{"formula": "Hf6CoGeSb", "sg": "P-6", "xc": "r²SCAN", "net spin moment [Bohr magnetons per atom]": 0.00}
{"formula": "MnRb₂I₆", "sg": "Fm-3m", "xc": "r2SCAN+U+rVV10", "net spin moment [Bohr magnetons per atom]": 0.34}